Simulation summary

Task: estimate the r2SCAN result for the (102) surface of PaAu2Sn in I4/mmm.
Answer: surface energy per unit area 1.05 J m⁻²

Task: estimate the r2SCAN+rVV10 result for the (100) surface of Ag2CdSi2P4 in I-4 (remark: perhaps lowered by a distortion).
Answer: surface energy per unit area 0.79 J m⁻²

Q: What does r2SCAN give for a (103) slab of zirconium iron silicide ZrFe2Si2 in I4/mmm (terminated by Fe over Si)?
A: The surface energy per unit area is 1.78 J m⁻².

Task: estimate the r2SCAN result for a (110) slab of Li3Be2PO4F4 in I-4.
Answer: surface energy per unit area 0.74 J m⁻²

Task: estimate the HSE06 result for a (101) slab of copper gallium telluride CuGa2Te4 in I-42m (15.5 Å thick film) (remark: doubtful: it includes the strain energy of another functional's geometry).
Answer: surface energy per unit area 0.40 J m⁻²

Task: estimate the r2SCAN result for a (10-14) slab of lutetium tantalum phosphide LuTaP2 in P63/mmc.
Answer: surface energy per unit area 1.50 J m⁻²

Q: What does HSE06 give for a (100) slab of intermetallic AgAl in P4/nmm (7.1 Å thick film) (remark: doubtful: it includes the strain energy of another functional's geometry)?
A: The surface energy per unit area is 1.00 J m⁻².

Q: What does r2SCAN give for the (11-20) surface of MgYAlGe2 in P3m1 (6.4 Å film)?
A: The surface energy per unit area is 1.18 J m⁻².

Q: What does r2SCAN give for a (10-11) slab of tantalum platinum carbide Ta4PtC3 in P63/mmc?
A: The surface energy per unit area is 2.45 J m⁻².

Task: estimate the r2SCAN result for a (10-17) slab of SnPdRhHf2As in R3m (remark: may be polar).
Answer: surface energy per unit area 1.93 J m⁻²

Task: estimate the r2SCAN+rVV10 result for a (11-20) slab of intermetallic CoCuSn4 in R-3m (6.6 Å thick film).
Answer: surface energy per unit area 0.95 J m⁻²

Task: estimate the r2SCAN result for a (001) slab of Sc6AsS4 in Cmcm (terminated by a half layer of Sc over S and Sc).
Answer: surface energy per unit area 1.09 J m⁻²

Task: estimate the r2SCAN result for a (10-12) slab of chromium manganese hydride Cr2Mn3H5 in P-3m1.
Answer: surface energy per unit area 1.13 J m⁻²

Q: What does r2SCAN+rVV10 give for a (100) slab of rubidium nickel bromide Rb2NiBr5 in I4mm (11.1 Å thick film) (remark: doubtful: it includes the strain energy of another functional's geometry)?
A: The surface energy per unit area is 0.20 J m⁻².

Task: estimate the r2SCAN+rVV10 result for a (10-14) slab of Y2AsTe in R-3m.
Answer: surface energy per unit area 0.78 J m⁻²

Task: estimate the r2SCAN+rVV10 result for a (100) slab of layered Ti3Li2O7.
Answer: surface energy per unit area 0.88 J m⁻²

Q: What does r2SCAN+rVV10 give for a (010) slab of barium iridium antimonide BaIrSb2 in Cmcm?
A: The surface energy per unit area is 0.77 J m⁻².

Task: estimate the r2SCAN result for a (411) slab of intermetallic MnIn4 in Im-3m (remark: perhaps lowered by a distortion).
Answer: surface energy per unit area 0.73 J m⁻²

Q: What does EAM (force field) give for a (11-20) slab of intermetallic Ti2TaMo3 in P3m1 (4.5 Å thick film)?
A: The surface energy per unit area is 1.89 J m⁻².

Q: What does r2SCAN give for a (101) slab of Nb4Bi4PbBaO18 in Amm2 (remark: perhaps lowered by a distortion)?
A: The surface energy per unit area is 0.82 J m⁻².

Q: What does r2SCAN+U give for a (001) slab of Mn5Li2Si5O16 in P1 (remark: may be polar)?
A: The surface energy per unit area is 0.88 J m⁻².

Q: What does r2SCAN give for a (01-13) slab of hafnium nitride Hf4N in P-3m1?
A: The surface energy per unit area is 1.94 J m⁻².

Q: What does r2SCAN give for a (11-20) slab of zirconium iron silicide ZrFe3Si2 in P6/mmm?
A: The surface energy per unit area is 2.28 J m⁻².

Q: What does r2SCAN give for a (011) slab of barium cadmium phosphide Ba2CdP2 in Cmc21?
A: The surface energy per unit area is 0.62 J m⁻².